Calculated properties

Calculations on triclinic Cu3Rb2Br8 (P-1, triclinic) with r²SCAN+rVV10 yield an energy above the convex hull of 34 meV atom⁻¹, an energy of cohesion of 2.88 eV per atom and a mass density of 4.30 g/cm^3.

Calculations on RbNa2NbO4 (I-42m) with r²SCAN yield an energy above the convex hull of 20 meV atom⁻¹, an energy of cohesion of 4.98 eV per atom and a mass density of 3.57 g/cm^3.

With r²SCAN+rVV10, we obtain for orthorhombic LiK2CsCl4 (Cmcm, orthorhombic) an energy above the convex hull of 17 meV atom⁻¹, an energy of cohesion of 3.43 eV per atom and a mass density of 2.47 g/cm^3.

Calculations on monoclinic Mg5AgO6 (C2/m, monoclinic) with r²SCAN yield an energy above the convex hull of 86 meV atom⁻¹, an energy of cohesion of 4.79 eV per atom and a mass density of 4.53 g/cm^3.

With r²SCAN, we obtain for monoclinic aluminium phosphate (C2/c, monoclinic) an energy above the convex hull of 23 meV atom⁻¹, an energy of cohesion of 5.89 eV per atom and a mass density of 1.48 g/cm^3. When AlPO4 (rhombohedral) is measured, the density is 2.56 g/cm³ (298 K).

Calculations on Rb3K3MgCl8 (R-3m) with r²SCAN+rVV10 yield an energy above the convex hull of 41 meV atom⁻¹, an energy of cohesion of 3.43 eV per atom and a mass density of 2.29 g/cm^3.

With r²SCAN, we obtain for orthorhombic LaAs3O9 (C2221, orthorhombic) an energy above the convex hull of 31 meV atom⁻¹, an energy of cohesion of 4.76 eV per atom and a mass density of 4.16 g/cm^3.

With r²SCAN, we obtain for rhombohedral IrSc3O6 (R-3, rhombohedral) an energy above the convex hull of 74 meV atom⁻¹, an energy of cohesion of 6.66 eV per atom, a mass density of 5.99 g/cm^3 and a SOC-corrected formation energy of -3.039 eV per atom.

Calculations on monoclinic CrTlP2O7 (P21/c, monoclinic) with r²SCAN+U yield an energy above the convex hull of 0.0 meV atom⁻¹, a mass density of 4.86 g/cm^3 and a SOC-corrected formation energy of -2.327 eV per atom.

Calculations on NaFeTaSe3 (P21/m) with r²SCAN yield an energy above the convex hull of 10 meV atom⁻¹, an energy of cohesion of 4.45 eV per atom, a mass density of 6.62 g/cm^3 and a SOC-corrected formation energy of -0.895 eV per atom.

Calculations on Ba3YB9O18 (P63/m) with r²SCAN yield an energy above the convex hull of 8 meV atom⁻¹, an energy of cohesion of 6.71 eV per atom and a mass density of 3.87 g/cm^3. When Ba3YB9O18 (P63/m) is measured, the density is 3.89 g/cm³ (calculated from X-ray cell).

Calculations on tetragonal BeMgTe2 (P-4m2, tetragonal) with r²SCAN+rVV10 yield an energy above the convex hull of 69 meV atom⁻¹, an energy of cohesion of 3.35 eV per atom, a mass density of 4.34 g/cm^3 and a SOC-corrected formation energy of -0.666 eV per atom.

With r²SCAN+rVV10, we obtain for CsPbLaO3 (P21/m) an energy above the convex hull of 63 meV atom⁻¹, an energy of cohesion of 5.11 eV per atom, a mass density of 6.98 g/cm^3 and a SOC-corrected formation energy of -2.293 eV per atom.

With r²SCAN+rVV10, we obtain for monoclinic barium diselenite (C2/c, monoclinic) an energy above the convex hull of 50 meV atom⁻¹, an energy of cohesion of 4.33 eV per atom and a mass density of 4.81 g/cm^3.

Calculations on C28H20Cl6N4 (P-1) with r²SCAN+rVV10 yield an energy above the convex hull of 323 meV atom⁻¹, an energy of cohesion of 5.02 eV per atom and a mass density of 1.60 g/cm^3.

With r²SCAN, we obtain for orthorhombic UCuRbS3 (Cmcm, orthorhombic) an energy above the convex hull of 0.0 meV atom⁻¹, an energy of cohesion of 4.67 eV per atom, a mass density of 5.29 g/cm^3 and a SOC-corrected formation energy of -1.518 eV per atom.

Calculations on monoclinic ULaCa2O6 (Pc, monoclinic) with r²SCAN+U yield an energy above the convex hull of 13 meV atom⁻¹ and a mass density of 6.15 g/cm^3.

With r²SCAN+rVV10, we obtain for monoclinic C6H4Ag2AsNO6 (P21, monoclinic) an energy above the convex hull of 433 meV atom⁻¹, an energy of cohesion of 4.68 eV per atom and a mass density of 3.36 g/cm^3.

With r²SCAN, we obtain for rhombohedral LaAl4Cm3O12 (R32, rhombohedral) an energy above the convex hull of 3 meV atom⁻¹, an energy of cohesion of 6.69 eV per atom, a mass density of 9.19 g/cm^3, a net magnetisation of 7 μB per formula unit and a SOC-corrected formation energy of -3.493 eV per atom.

With r²SCAN, we obtain for Zr2Ni2AlBi (I-42d) an energy above the convex hull of 0.0 meV atom⁻¹, an energy of cohesion of 5.03 eV per atom, a mass density of 7.88 g/cm^3 and a SOC-corrected formation energy of -0.582 eV per atom.

With r²SCAN+rVV10, we obtain for monoclinic Sr4TeSe3 (P2/c, monoclinic) an energy above the convex hull of 17 meV atom⁻¹, an energy of cohesion of 4.58 eV per atom, a mass density of 4.63 g/cm^3 and a SOC-corrected formation energy of -2.281 eV per atom.

Calculations on trigonal YPbRbCl6 (P-31c, trigonal) with r²SCAN+rVV10 yield an energy above the convex hull of 49 meV atom⁻¹, an energy of cohesion of 3.99 eV per atom, a mass density of 3.26 g/cm^3 and a SOC-corrected formation energy of -2.156 eV per atom.

With r²SCAN+U+rVV10, we obtain for triclinic FeIBr (P-1, triclinic) an energy above the convex hull of 76 meV atom⁻¹, a mass density of 4.38 g/cm^3 and a SOC-corrected formation energy of -0.549 eV per atom.

Calculations on rhombohedral ScNa2KCl6 (R3, rhombohedral) with r²SCAN+rVV10 yield an energy above the convex hull of 31 meV atom⁻¹, an energy of cohesion of 3.85 eV per atom and a mass density of 2.18 g/cm^3.

With r²SCAN+U, we obtain for rhombohedral FeBi2CaO6 (R3, rhombohedral) an energy above the convex hull of 86 meV atom⁻¹, a mass density of 7.26 g/cm^3 and a SOC-corrected formation energy of -1.640 eV per atom.

With r²SCAN+U, we obtain for triclinic Cs3Mo4O16P3 (P1, triclinic) an energy above the convex hull of 21 meV atom⁻¹ and a mass density of 3.66 g/cm^3.

Calculations on triclinic BiKGe2Cl8 (P-1, triclinic) with r²SCAN+rVV10 yield an energy above the convex hull of 55 meV atom⁻¹, an energy of cohesion of 3.08 eV per atom, a mass density of 3.18 g/cm^3 and a SOC-corrected formation energy of -1.206 eV per atom.

With r²SCAN+rVV10, we obtain for monoclinic NpSc2K2S6 (C2/m, monoclinic) an energy above the convex hull of 3 meV atom⁻¹, an energy of cohesion of 5.06 eV per atom, a mass density of 3.52 g/cm^3 and a SOC-corrected formation energy of -1.997 eV per atom.

With r²SCAN, we obtain for monoclinic CaSb3O13P3 (P21/m, monoclinic) an energy above the convex hull of 138 meV atom⁻¹, an energy of cohesion of 4.92 eV per atom, a mass density of 3.86 g/cm^3 and a SOC-corrected formation energy of -2.072 eV per atom.

With r²SCAN, we obtain for cubic PaCsO3 (Pm-3m, cubic) an energy above the convex hull of 5 meV atom⁻¹, an energy of cohesion of 6.41 eV per atom, a mass density of 7.87 g/cm^3 and a SOC-corrected formation energy of -3.317 eV per atom.

Calculations on tetragonal GaHg2CuTe4 (I-42m, tetragonal) with r²SCAN+rVV10 yield an energy above the convex hull of 13 meV atom⁻¹, an energy of cohesion of 2.56 eV per atom, a mass density of 7.08 g/cm^3 and a SOC-corrected formation energy of -0.233 eV per atom.

With r²SCAN+U, we obtain for NaV6O11 (Cmc21) an energy above the convex hull of 27 meV atom⁻¹ and a mass density of 4.44 g/cm^3.